Calculated properties

## V5IrSi2 (space group P-4m2)
TM results
computed E_g: 0.00 eV

## CdB4O7 (space group Pmn21)
HSE06 results
computed E_g: 5.06 eV

## HfZrO (space group Pmn21)
r2SCAN results
computed E_g: 0.00 eV

## C18H30N4S2 (space group P-1)
HSE06 results
computed E_g: 4.82 eV

## CsHf2Sb3O12 (space group R-3c)
evGW0 results
computed E_g: 6.20 eV

## Co2AsP (space group Pmc21)
HSE06 results
computed E_g: 0.00 eV

## La3IrPt2Ga3 (space group P-62m)
r2SCAN results
computed E_g: 0.00 eV

## CoIr4Fe3 (space group I4/mmm)
PBEsol+DMFT results
computed E_g: 0.00 eV